Calculated properties

| formula | symmetry | functional | energy above hull (E_hull) [meV atom⁻¹] | crystal binding energy relative to isolated atoms [eV atom⁻¹] | electronic density of states at the Fermi level N(E_F) [per eV per atom] | γ_band [mJ/(mol K²)] | ρ [g/cm³] | heat of formation with spin-orbit effects included [eV atom⁻¹] |
|---|---|---|---|---|---|---|---|---|
| trigonal ScPd2AuZn2 | P-3m1, trigonal | r2SCAN | 89 | 3.71 | 0.46 | 6.54 | 10.32 | -0.618 |